CoCu3 (space group Cmmm, no. 65) was studied in LDA, where its formation enthalpy equals 0.1 eV atom⁻¹.
Within r2SCAN, YCoIrB2 (space group I-4m2) is found to have a DOS at the Fermi level of 0.29 per eV per atom.